Simulation summary

With r2SCAN, we obtain for a dilute V solute in YNiGa2 in Cmcm (remark: it replaces Ga; with a chemical potential of -0.81 eV for the replaced atom) a heat of solution from its element of 0.68 eV. With r2SCAN, we obtain for a dilute Si solute in Fe4Pt in I4/m (remark: it replaces Fe; with a chemical potential of -0.06 eV for the replaced atom) a heat of solution from its element of -0.34 eV. Calculations on Zr at infinite dilution in monoclinic Mo3Al8 in C2/m, #12 with r2SCAN (remark: it replaces Mo; with a chemical potential of -0.94 eV for the replaced atom) yield a heat of solution from its element of -0.39 eV. With r2SCAN, we obtain for Sb at infinite dilution in L10 MnIr (remark: it replaces Ir; with a chemical potential of -0.66 eV for the replaced atom) a heat of solution from its element of 0.13 eV. With r2SCAN, we obtain for Ni at infinite dilution in tetragonal niobium monoarsenide in I4_1md, #109 (remark: it replaces Nb; with a chemical potential of -1.35 eV for the replaced atom) a heat of solution from its element of 1.81 eV. With r2SCAN, we obtain for a dilute Ru solute in MnPt in P4/mmm (remark: it replaces Pt; with a chemical potential of -1.32 eV for the replaced atom) a heat of solution from its element of -0.04 eV. With r2SCAN, we obtain for Zr at infinite dilution in trigonal MnCoGe in P3m1, #156 (remark: it replaces Mn; with a chemical potential of -0.31 eV for the replaced atom) a heat of solution from its element of -0.86 eV. Calculations on Cu at infinite dilution in orthorhombic Sc2Te in Pnma, #62 with r2SCAN (remark: it replaces Te; with a chemical potential of -2.72 eV for the replaced atom) yield a heat of solution from its element of -0.44 eV. Calculations on a dilute Hf solute in Ir3Se8 in R-3 with r2SCAN (remark: it replaces Ir; with a chemical potential of -1.3 eV for the replaced atom) yield a heat of solution from its element of -2.70 eV. With r2SCAN, we obtain for a dilute Fe solute in Ag in Fm-3m (remark: it replaces Ag) a heat of solution from its element of 1.25 eV, a heat of solution at saturation of 1.25 eV, a change of volume of -3.4 Å³ per solute atom and a solute moment of 3.2 μB.